KSrFeCmO6 (space group F-43m)
functional: r²SCAN+U
states at the Fermi level: 0.040 per eV per atom

CoVTe4 (space group P2/m)
functional: r²SCAN+rVV10
states at the Fermi level: 0.62 per eV per atom

CaIn(BO3)2 (space group R-3)
functional: r²SCAN
states at the Fermi level: 0.27 per eV per atom

Ba2PdGa7 (space group P-4m2)
functional: r²SCAN
states at the Fermi level: 0.47 per eV per atom